Calculated properties

- Nb6MoNi5 intermetallic in No. 71: MACE-MPA-0 (machine-learned potential) unit-cell volume (24 atoms) 361.9 Å³
- HgGeO3 in No. 167: MACE-MPA-0 (machine-learned potential) unit cell volume (hexagonal axes, 30 atoms) 340.8 Å³
- Ag6SiF12 in P-1: r2SCAN meta-GGA unit-cell volume (19 atoms) 269.8 Å³, volume per atom 14.20 Å³
- stannic oxide in No. 70: PET-OMAD-S+D3(BJ) (machine-learned potential) cell volume V 1075 Å³, number of atoms in the cell 48
- BaEu2(BO3)2 in Cm: r2SCAN meta-GGA unit cell volume (22 atoms) 304.9 Å³
- Tl2MoO6 (thallium molybdenum oxide) in No. 13: r2SCAN meta-GGA cell volume (36 atoms) 480.6 Å³
- CsCr5S8 in C2/m: r2SCAN meta-GGA volume of the conventional unit cell (Z = 2) 540.7 Å³
- Ti4Ga3Si5 (titanium gallium silicide) in No. 8: HSE06 hybrid DFT unit cell volume (24 atoms) 353.5 Å³
- Cu16Cd7PdSi8Te8S24 in No. 8: HSE06 hybrid DFT cell volume V (128 atoms) 2725 Å³
- CsCl-type YAu: DFT (PBE) volume of the unit cell 46.80 Å³, number of formula units Z 1, volume per atom 23.40 Å³
- Cu3Ga intermetallic in No. 194: SevenNet-0 (machine-learned potential) unit cell volume 100.6 Å³, number of formula units Z 2
- Zr5RuSb2 (zirconium ruthenium antimonide) in No. 140: r2SCAN meta-GGA volume of the conventional unit cell (Z = 4) 694.7 Å³